Simulation summary

formula, space group, case, functional, remark, result, measured
Mg1 O3 Pd1, P6_322, -, DFT (PBEsol), -, lowest optical phonon at the zone centre (negative if imaginary) 161.4 cm⁻¹; mean electronic relative permittivity 6.359; long-wavelength refractive index (mean over directions) 2.522, -
TiRhPdCu, Pmmm, "neutral Ti vacancy, 32-atom cell", r2SCAN meta-GGA, -, density of states within about 0.4 eV of the Fermi level 0.410 states/eV per atom, -
Cs2 Se3 U1, C2/m, -, r²SCAN+rVV10, -, nearest neighbours (U–Se) 2.88 Å; nearest neighbours (Cs–Se) 3.37 Å, -
C17H10ClF4N3, P-1, -, r²SCAN+rVV10 shifted to the HSE06 gap, -, refractive index at 589 nm (at 45° from c) 1.66; refractive index at 589 nm (at 14° from b) 1.79; refractive index at 589 nm (at 38° from a) 1.96, -
Hf4NbPd3, P4/mmm, -, r2SCAN meta-GGA, -, absorption of a small sphere in water (400 to 700 nm) 25 μm²/μm³; absorption of a small sphere in water (700 to 1350 nm) 4.0 μm²/μm³, -
"TaIr3 (111)/ScNi2 (111), lattice match 2", -, -, r²SCAN+rVV10, -, work of separation 4.83 J/m²; shortest distance across 2.60 Å; contact potential 1.60 eV, -
La1 Mn1 Pb1, P4/nmm, -, SevenNet-0 (machine-learned potential), not the ground state, lowest optical phonon at the zone centre (negative if imaginary) 42.02 cm⁻¹, -
α-quartz SiO2, P3_221, vacancy–As defect pair (V_O–As_Si), r2SCAN meta-GGA, the host may rearrange around As_Si–v_O(+2); As_Si–v_O(+2) may not be converged, binding energy (positive if they attract) (As_Si(+1) + v_O(+1) → As_Si–v_O(+2)) 1.71 eV, -
Pd2AuAl2, P4/mbm, -, r2SCAN meta-GGA, -, states at the Fermi level per eV per atom of its element (Pd 4d) 0.19; states at the Fermi level per eV per atom of its element (Au 5d) 0.11; states at the Fermi level per eV per atom of its element (Al 3p) 0.33, -
C1 Ni6 Zn2, P4/mmm, -, r2SCAN meta-GGA, -, calculated band gap 0.0 eV, -
Cl1 Cu1 F4, P2/c, -, r²SCAN+rVV10, -, electron mass within layers 32 m_e; electron density of states mass 19 m_e; effective density of conduction states at 300 K 2.1e+21 per cm³; distance to the next conduction band of its spin 0.00 eV; hole mass 20 m_e; hole mass within layers 15 m_e, -
In5 Mn1 Zr1, P4/mmm, -, r2SCAN meta-GGA, -, quadrupole coupling size (Mn) 7.92 MHz; highest NQR line (Mn) 2.38 MHz, -
C6H18F2N2Pd, C2/m, -, r²SCAN+rVV10+SOC, -, volume 7 Å³/atom, -
Ca1 H3 Rb1, Pm-3m, -, DFT (PBEsol), -, lowest optical phonon at the zone centre (negative if imaginary) 103.4 cm⁻¹, -
Ag5 Hg1 In2, Amm2, -, r²SCAN+rVV10, -, density 10.80 g/cm³; energy above competing phases 19 meV/atom; cohesive energy 2.77 eV/atom; states at Fermi level 0.27 per eV per atom, -
Ga2 Se1 Te1, P6_3mc, -, r²SCAN+D3(BJ), -, hole mass (harmonic mean over directions) 0.279 m_e, -
C7H8N4, P2_12_12, -, r²SCAN+rVV10, -, bulk over shear modulus 3.47; longitudinal sound speed 3.47 km/s; transverse sound speed 1.58 km/s; mean sound speed 1.78 km/s; Debye temperature 256 K; minimum lattice thermal conductivity 0.86 W/(m K), -
Cu2 Hg1 Se3 Sn1 Te1, Cm, (010) plane strained biaxially by -0.5%, HSE06 hybrid DFT, -, "energy relative to the unstrained cell 0.393 meV/atom; mean in-plane stress, positive in tension -0.481 GPa", -
Ag4 Ga4 Se7 Te1, P3m1, -, vdW-DF-cx, -, calculated band gap 0.0 eV, -
As4 Ga1 In3, Amm2, "Ge-on-In substitution (site 2 of 4), 1 in every 12 substituted", r²SCAN+rVV10, doubtful, substitution energy 1.3 eV, -
Ag1 Cl6 Fr2 Mo1, Fm-3m, -, r²SCAN+U+rVV10, -, distance to the next valence band of its spin 0.00 eV, -
Au1 Bi1 W5, Pm, -, r2SCAN meta-GGA, -, net moment 0.0 μB/atom, -
1T-TiTe2, -, -, rev-vdW-DF2, -, density 6.32 g/cm³; energy above competing phases -29 meV/atom; states at Fermi level 0.51 per eV per atom, density 6.24 g/cm³
Mg1 Y1, Cmmm, -, r2SCAN meta-GGA, -, nearest neighbours (Mg–Mg) 3.18 Å; nearest neighbours (Y–Mg) 3.18 Å, -